Simulation summary

| Compound | Symmetry | System | Theory | Remark | Defect formation energy E^f for a mid-gap Fermi level [eV] |
|---|---|---|---|---|---|
| monoclinic ErMoO4Cl | C2/m | Cl on the O site (Cl_{O}), lattice site 8j, frac. coords. 0.2 0.31 0.15, grown under conditions where the defect forms most readily | r2SCAN with HSE06 band edges | further charges may be stable | 1.09 |
| AgZn2GaSe4 | I-42m | Al on Zn's site, in the growth that favours it most | r2SCAN with HSE06 band edges | - | 0.19 |
| trigonal SrMg2Bi2 | P-3m1 | H in an interstitial position (H_{i}), at the chemical potential limit most favorable to the defect | r2SCAN+rVV10 with HSE06 band edges | - | 1.35 |
| hexagonal La3CuGeSe7 | P63 | La monovacancy (V_{La}), at the chemical potential limit most favorable to the defect | r2SCAN+rVV10 with HSE06 band edges | further charges may be stable | 1.35 |